Mn7Fe [#225]
functional: MACE-MPA-0 (machine-learned potential)
cell volume V: 354.7 Å³
number of formula units Z: 4
volume per atom: 11.08 Å³

Cs2SeF2Br3Cl [Fmm2]
functional: PET-MAD-S 1.6 (machine-learned potential)
unit-cell volume (Z = 4): 1144 Å³

In4BNAs4 [#160]
functional: PET-OMat-S (machine-learned potential)
conventional cell volume (hexagonal axes, Z = 3): 704.6 Å³

Ag3TeS3F [#160]
functional: SevenNet-l3i5 (machine-learned potential)
volume of the unit cell (hexagonal axes): 585.5 Å³
number of atoms in the cell: 24

aluminum arsenate (AlAsO4) [#65]
functional: DFT (r2SCAN)
volume of the unit cell: 107.4 Å³
number of atoms in the cell: 12

LiReO4 [Fd-3m]
functional: DFT (PBE)
cell volume: 686.1 Å³
number of formula units Z: 8

Ir12In2Si7 [#174]
functional: DFT (r2SCAN)
unit cell volume (Z = 1): 309.8 Å³

HfVO4 [#109]
functional: PET-OMat-S (machine-learned potential)
unit cell volume (Z = 4): 276.6 Å³

Heusler MnCo2Ge
functional: hybrid DFT (HSE06)
conventional cell volume: 188.3 Å³
number of formula units Z: 4

Ag2CdPb [#216]
functional: PET-OMat-S (machine-learned potential)
unit-cell volume (Z = 4): 357.7 Å³

2H-gallium antimonide
functional: DFT (PBEsol)
volume of the conventional unit cell: 114.1 Å³
number of formula units Z: 2
volume per atom: 28.53 Å³

half-Heusler MgPdSb [F-43m]
functional: DFT (r2SCAN)
cell volume: 249.5 Å³
number of formula units Z: 4
volume per atom: 20.79 Å³

Mn2FeIn [P4/mmm]
functional: HISS
remark: doubtful
cell volume V (4 atoms): 69.20 Å³

Ge2BiSbSe5 [#8]
functional: DFT (LDA)
volume of the conventional unit cell: 458.2 Å³
number of atoms in the cell: 18
volume per atom: 25.45 Å³

Li2MgZn2Sn2S8 [#81]
functional: DFT (r2SCAN)
cell volume (Z = 1): 333.6 Å³

LaCuAl4Si2 [P4/mmm]
functional: DFT (r2SCAN)
unit cell volume (8 atoms): 145.3 Å³
volume per atom: 18.16 Å³

Ag2ZnZrSe4 [Fmm2]
functional: PET-OMat-S (machine-learned potential)
conventional cell volume: 864.9 Å³
number of formula units Z: 4

LuAP (LuAlO3) [#148]
functional: hybrid DFT (HSE06)
conventional cell volume (hexagonal axes): 2705 Å³
number of formula units Z: 48
volume per atom: 11.27 Å³

BaSrZnP2 [#36]
functional: DFT (r2SCAN)
unit cell volume (Z = 4): 539.2 Å³

ZrTiSi [P4/nmm]
functional: DFT (PBEsol)
volume of the conventional unit cell: 102.9 Å³
number of atoms in the cell: 6
volume per atom: 17.14 Å³

Li4UO5 [I4/m]
functional: r2SCAN+D4
cell volume: 196.7 Å³
number of formula units Z: 2

Ge2Sc2Te5 [#164]
functional: rev-vdW-DF2
unit cell volume: 256.8 Å³
number of atoms in the cell: 9

RbAuH3 [I4/mmm]
functional: DFT (r2SCAN)
unit cell volume (20 atoms): 325.2 Å³

ordered Mg0.75Zn0.25Te [#121]
functional: HSEsol
conventional cell volume (16 atoms): 509.8 Å³